[r²SCAN shifted to the HSE06 gap] Dy3CuGeSe7 in P63 (remark: 4f levels left out): theoretical onset energy in excess of the band gap Eg = 0.32 eV, photon energy at which the direct absorption coefficient reaches 10 μm⁻¹ = 2.98 eV, direct-transition absorption coefficient α(589 nm) = 0.015 per μm, photovoltaic efficiency limit of a 0.5 μm film from direct optical transitions = 13.4 %
[r²SCAN+rVV10 shifted to the HSE06 gap] CaGeSe₂ in Pm: theoretical onset energy in excess of the band gap Eg = 0.01 eV, photon energy at which the direct absorption coefficient reaches 10 μm⁻¹ = 1.67 eV, direct-transition absorption coefficient α(589 nm) = 18 per μm, photovoltaic efficiency limit of a 0.5 μm film from direct optical transitions = 32.8 %
[r²SCAN shifted to the HSE06 gap] SrTiIrO6 in P312: theoretical onset energy in excess of the band gap Eg = 0.08 eV, photon energy at which the direct absorption coefficient reaches 10 μm⁻¹ = 2.29 eV, direct-transition absorption coefficient α(589 nm) = 0.00 per μm, photovoltaic efficiency limit of a 0.5 μm film from direct optical transitions = 18.2 %
[r²SCAN+rVV10 shifted to the HSE06 gap] Ga2Te5 in I4/m: theoretical onset energy in excess of the band gap Eg = 0.10 eV, photon energy at which the direct absorption coefficient reaches 10 μm⁻¹ = 2.09 eV, direct-transition absorption coefficient α(589 nm) = 11 per μm, photovoltaic efficiency limit of a 0.5 μm film from direct optical transitions = 27.2 %
[r²SCAN+rVV10 shifted to the HSE06 gap] ordered Na₀.₅Li₀.₅InCl₂ in P1: theoretical onset energy in excess of the band gap Eg = 0.01 eV, photon energy at which the direct absorption coefficient reaches 10 μm⁻¹ = 2.88 eV, photovoltaic efficiency limit of a 0.5 μm film from direct optical transitions = 25.0 %
[r²SCAN shifted to the HSE06 gap] HgFe(SCN)₄ in I4̄: theoretical onset energy in excess of the band gap Eg = 0.08 eV, photon energy at which the direct absorption coefficient reaches 10 μm⁻¹ = 2.55 eV, direct-transition absorption coefficient α(589 nm) = 0.00 per μm, photovoltaic efficiency limit of a 0.5 μm film from direct optical transitions = 9.9 %
[r²SCAN+rVV10 shifted to the HSE06 gap] PtAu₂F₈ in P1̄: theoretical onset energy in excess of the band gap Eg = 0.06 eV, photon energy at which the direct absorption coefficient reaches 10 μm⁻¹ = 1.51 eV, direct-transition absorption coefficient α(589 nm) = 18 per μm, photovoltaic efficiency limit of a 0.5 μm film from direct optical transitions = 31.3 %
[r²SCAN shifted to the HSE06 gap] AlTiVO6 in P42nm: theoretical onset energy in excess of the band gap Eg = 0.36 eV, photon energy at which the direct absorption coefficient reaches 10 μm⁻¹ = 3.06 eV, direct-transition absorption coefficient α(589 nm) = 0.00 per μm, photovoltaic efficiency limit of a 0.5 μm film from direct optical transitions = 8.9 %
[r²SCAN shifted to the HSE06 gap] GdYO₂Te in I4mm: theoretical onset energy in excess of the band gap Eg = 1.02 eV, photon energy at which the direct absorption coefficient reaches 10 μm⁻¹ = 2.96 eV, direct-transition absorption coefficient α(589 nm) = 0.00 per μm, photovoltaic efficiency limit of a 0.5 μm film from direct optical transitions = 8.3 %
[r²SCAN+rVV10 shifted to the HSE06 gap] K₃Y₂UTe₆ in C2/m: theoretical onset energy in excess of the band gap Eg = 0.06 eV, photon energy at which the direct absorption coefficient reaches 10 μm⁻¹ = 3.55 eV, direct-transition absorption coefficient α(589 nm) = 3.0 per μm, photovoltaic efficiency limit of a 0.5 μm film from direct optical transitions = 28.0 %
[r²SCAN shifted to the HSE06 gap] Li2HfSe2S in Immm: theoretical onset energy in excess of the band gap Eg = 0.38 eV, photon energy at which the direct absorption coefficient reaches 10 μm⁻¹ = 2.26 eV, photovoltaic efficiency limit of a 0.5 μm film from direct optical transitions = 17.9 %
[r²SCAN+rVV10 shifted to the HSE06 gap] K₂LaPmTe₄ in P2/m (remark: 4f levels left out): theoretical onset energy in excess of the band gap Eg = 0.62 eV, photon energy at which the direct absorption coefficient reaches 10 μm⁻¹ = 2.79 eV, direct-transition absorption coefficient α(589 nm) = 0.025 per μm, photovoltaic efficiency limit of a 0.5 μm film from direct optical transitions = 8.4 %